Computed values

LaNiC<sub>2</sub> (lanthanum nickel carbide) in Amm2, (100) face, outermost layer La, subsurface NiC<sub>2</sub>; r2SCAN meta-GGA; electron work function 3.24 eV
SrCo<sub>2</sub>Sn<sub>8</sub> intermetallic in Cccm, (001) face, outermost layer a half layer of Sr<sub>2</sub>Sn<sub>2</sub>, subsurface Sn; r2SCAN meta-GGA; electron work function 3.12 eV
Ba<sub>5</sub>LaS<sub>6</sub> (barium lanthanum sulfide) in C2/m, (010) face, outermost layer 2 Ba, subsurface 2 S; r2SCAN+rVV10; electron work function 1.51 eV
HfGa2Al in P4/mmm, (212) surface; r2SCAN meta-GGA; electron work function 4.19 eV